First-principles data

| formula | space group | method | remark | result |
|---|---|---|---|---|
| Fe₂Co₂Pt₅Au₃ | Cm, #8 | EAM (force field) | - | cell volume V 336.9 Å³; number of formula units Z 2 |
| Mg₃CdSn₂S₆ | P4mm, #99 | r²SCAN+rVV10 | - | cell volume V 295.3 Å³; number of atoms in the cell 12 |
| V₃BN₄ | P6₃mc, #186 | r²SCAN | - | cell volume V (Z = 2) 127.5 Å³ |
| AlGe | P1̄, #2 | r²SCAN | - | cell volume V (Z = 2) 84.68 Å³; volume per atom 21.17 Å³ |
| BaCd₂P₂ | P3̄m1, #164 | r²SCAN | - | cell volume V 128.9 Å³; number of atoms in the cell 5; volume per atom 25.79 Å³ |
| LiAgCl₂ | P4/mmm, #123 | PET-OMat-S (machine-learned potential) | - | cell volume V 81.56 Å³; number of atoms in the cell 4; volume per atom 20.39 Å³ |
| AgBSi | P63/mmc | BLYP | doubtful: it relaxed to a cell whose proportions differ from the given one's by over 8% | cell volume V 94.65 Å³; number of formula units Z 2 |
| Sc₃Sn | P6₃/mmc, #194 | r²SCAN | - | cell volume V 182.3 Å³; number of formula units Z 2 |
| K₂Se₃ | Cmc2₁, #36 | r²SCAN+rVV10 | - | cell volume V 597.0 Å³; number of formula units Z 4; volume per atom 29.85 Å³ |
| double perovskite Ba₂ZnMoO₆ | - | PBE | - | cell volume V 548.2 Å³; number of formula units Z 4; volume per atom 13.70 Å³ |
| Na₂MnN₂ | P3̄m1, #164 | r²SCAN+rVV10 | - | cell volume V (Z = 1) 68.70 Å³; volume per atom 13.74 Å³ |
| ZnCu₃O₄ | Pmm2, #25 | r²SCAN+rVV10 | - | cell volume V (8 atoms) 84.00 Å³ |
| Ga₄(P₂O₇)₃ | P2₁2₁2, #18 | HSE06 | - | cell volume V 741.5 Å³; number of atoms in the cell 62 |
| MoFePt₂ | P4/mmm, #123 | PET-OMat-S (machine-learned potential) | - | cell volume V 58.80 Å³; number of atoms in the cell 4 |
| CaV₂O₄ | Cmcm, #63 | r²SCAN | not the ground state; doubtful | cell volume V (Z = 4) 281.3 Å³ |
| SrAl₄ | I4/mmm, #139 | CHGNet 0.3.0 (machine-learned potential) | - | cell volume V 223.5 Å³; number of atoms in the cell 10 |